DFT results

[PET-OMAD-S+D3(BJ) (machine-learned potential)] In4Al4S3Se5 (Pm): volume of the conventional unit cell = 389.4 Å³, number of formula units Z = 1, volume per atom = 24.34 Å³
[DFT (PBE)] monoclinic NiTiY2O6 (P21/c, #14): unit cell volume (20 atoms) = 228.2 Å³
[PBE+U] glaucochroite (MnCaSiO4): cell volume V (28 atoms) = 369.0 Å³
[DFT (r2SCAN)] rhombohedral Pb5Te2 (R-3m, #166): unit cell volume (hexagonal axes) = 753.7 Å³, number of atoms in the cell = 21, volume per atom = 35.89 Å³
[DFT (r2SCAN)] chalcopyrite AgAlSe2 (I-42d): unit cell volume (Z = 4) = 393.9 Å³, volume per atom = 24.62 Å³
[PET-OMat-S+D3(BJ) (machine-learned potential)] Se (Cmcm) (remark: doubtful: it relaxed to a cell whose proportions differ from the given one's by over 8%): conventional cell volume (8 atoms) = 220.4 Å³
[DFT (PBE)] CaPbSiO5 (C2/c): volume of the conventional unit cell (32 atoms) = 433.0 Å³, volume per atom = 13.53 Å³
[rVV10] monoclinic Li2CS3 (P21/m, #11): unit cell volume (Z = 2) = 235.5 Å³
[hybrid DFT (HSE06)] orthorhombic MoNb11 (Cmmm, #65): unit cell volume (24 atoms) = 421.9 Å³
[DFT (r2SCAN)] hexagonal Mn12Sm2P7 (P-6, #174): unit cell volume = 304.9 Å³, number of formula units Z = 1
[HISS] tetragonal Al2AgNaS4 (I-4, #82): unit cell volume = 350.0 Å³, number of atoms in the cell = 16
[DFT (r2SCAN)] tetragonal ZnO (I4/m, #87): unit cell volume (16 atoms) = 224.3 Å³
[PET-OMat-S (machine-learned potential)] trigonal V2PbSrO8 (P-3, #147): unit-cell volume (Z = 1) = 202.9 Å³
[hybrid DFT (HSE06)] CaAu2Sn7 (I4/mmm): conventional cell volume (Z = 2) = 525.8 Å³, volume per atom = 26.29 Å³
[DFT (PBEsol)] monoclinic MoMgO4 (P21/c, #14): volume of the conventional unit cell = 643.1 Å³, number of formula units Z = 4
[PET-OMat-S (machine-learned potential)] monoclinic Pt5Ni3Si4 (C2, #5): unit cell volume = 350.8 Å³, number of atoms in the cell = 24, volume per atom = 14.62 Å³
[DFT (r2SCAN)] tetragonal PtRh4RuNb2 (I4/mmm, #139): unit cell volume = 233.9 Å³, number of atoms in the cell = 16
[rSCAN] trigonal Ge3SeTe2 (P3m1, #156): unit cell volume = 159.5 Å³, number of atoms in the cell = 6
[r²SCAN+rVV10] rhombohedral Ta2ZrO7 (R-3m, #166): unit-cell volume (hexagonal axes) = 317.7 Å³, number of atoms in the cell = 30
[DFT (PBEsol)] orthorhombic Ru2MoWTa4 (Amm2, #38): volume of the conventional unit cell = 254.6 Å³, number of formula units Z = 2
[DFT (r2SCAN)] orthorhombic CrCu2S4 (Imma, #74): unit cell volume (Z = 4) = 467.9 Å³
[DFT (PBE)] monoclinic ordered Sn0.5Si0.5O2 (P21, #4): volume of the unit cell (12 atoms) = 178.4 Å³
[DFT (r2SCAN)] cubic PdMnCs2F6 (Fm-3m, #225): volume of the unit cell (40 atoms) = 651.2 Å³
[r²SCAN+rVV10] rhombohedral Sr9O7 (R-3m, #166): cell volume (hexagonal axes) = 982.1 Å³, number of atoms in the cell = 48